Computed values

Q: What does r2SCAN give for La4Ga2Si3Ge3 (C2)?
A: The mean distance from Si to its 3 nearest neighbours is 2.432 Å and the mean distance from Ge to its 3 nearest neighbours is 2.471 Å.